{"formula": "Ru3Ir", "sg": "C2/m, monoclinic", "xc": "r²SCAN", "unit cell volume (8 atoms) [Å³]": 110.1}
{"formula": "Ga3CuP2S2", "sg": "P-4m2, tetragonal", "xc": "AM05", "unit cell volume (Z = 1) [Å³]": 154.3, "volume per atom [Å³]": 19.28}
{"formula": "GaPbI5", "sg": "P4/n, tetragonal", "xc": "r²SCAN+rVV10", "unit cell volume [Å³]": 586.5, "number of atoms in the cell": 14}
{"formula": "Ca4PSbBr2", "sg": "P2/m, monoclinic", "xc": "r²SCAN", "unit cell volume (Z = 1) [Å³]": 236.9}
{"formula": "In2Te3", "sg": "Imm2, orthorhombic", "xc": "BLYP", "unit cell volume (10 atoms) [Å³]": 429.0}
{"formula": "Al2GaSc3P6", "sg": "C222, orthorhombic", "xc": "PBEsol", "unit cell volume (24 atoms) [Å³]": 473.9}
{"formula": "Y4P3N", "sg": "Pm-3m, cubic", "xc": "PET-OMat-S (machine-learned potential)", "unit cell volume (Z = 1) [Å³]": 168.0}
{"formula": "orthorhombic CaTiO3", "sg": "Pnma", "xc": "mBEEF", "unit cell volume (20 atoms) [Å³]": 226.1}
{"formula": "HfSiCSn", "sg": "Pmm2", "xc": "MACE-MPA-0 (machine-learned potential)", "unit cell volume [Å³]": 71.71, "number of atoms in the cell": 4}
{"formula": "Co4MoTa5", "sg": "P4/mmm, tetragonal", "xc": "PBEsol", "unit cell volume (Z = 1) [Å³]": 143.0}
{"formula": "NaCaB5O6(OH)6·5H2O", "sg": "P-1", "xc": "revTPSS", "unit cell volume (80 atoms) [Å³]": 697.6}
{"formula": "RhCuNa2Cl6", "sg": "R3, rhombohedral", "xc": "PBEsol", "unit cell volume (hexagonal axes) [Å³]": 671.1, "number of formula units Z": 3}
{"formula": "Sr2NbTiO6", "sg": "I4/m", "xc": "PBE", "unit cell volume [Å³]": 256.5, "number of formula units Z": 2}
{"formula": "AlFeV7Ta3", "sg": "P3m1, trigonal", "xc": "SevenNet-0 (machine-learned potential)", "unit cell volume [Å³]": 176.9, "number of atoms in the cell": 12}
{"formula": "ReNb3AgY11O28", "sg": "P1, triclinic", "xc": "HSE06", "unit cell volume [Å³]": 580.4, "number of atoms in the cell": 44, "volume per atom [Å³]": 13.19}
{"formula": "NiCu2Zn", "sg": "Pmm2", "xc": "r²SCAN", "unit cell volume [Å³]": 46.16, "number of atoms in the cell": 4}
{"formula": "PtZn2Cu4", "sg": "R3m", "xc": "PET-OMat-S (machine-learned potential)", "unit cell volume (hexagonal axes, 21 atoms) [Å³]": 279.4}
{"formula": "InPd", "sg": "Pm-3m, cubic", "xc": "WC", "unit cell volume (Z = 1) [Å³]": 34.50}
{"formula": "Ta2TiC", "sg": "Cmmm, orthorhombic", "xc": "PBEsol", "unit cell volume (Z = 2) [Å³]": 118.5, "volume per atom [Å³]": 14.82}
{"formula": "CuSrCs2Br6", "sg": "P4/mmm, tetragonal", "xc": "r²SCAN+rVV10", "unit cell volume [Å³]": 349.4, "number of formula units Z": 1}
{"formula": "Co3Zn2Li3O8", "sg": "R-3m, rhombohedral", "xc": "r²SCAN+rVV10", "unit cell volume (hexagonal axes) [Å³]": 406.1, "number of atoms in the cell": 48}
{"formula": "Zn2BeOTe2", "sg": "P6_3mc, hexagonal", "xc": "r²SCAN", "unit cell volume [Å³]": 251.9, "number of formula units Z": 2}
{"formula": "HfTiCu2Ge2", "sg": "Cmcm", "xc": "PBEsol", "unit cell volume [Å³]": 358.8, "number of formula units Z": 4, "volume per atom [Å³]": 14.95}
{"formula": "Li2ZnCr2O8", "sg": "P-4", "xc": "PBE", "unit cell volume (Z = 1) [Å³]": 190.3, "volume per atom [Å³]": 14.64}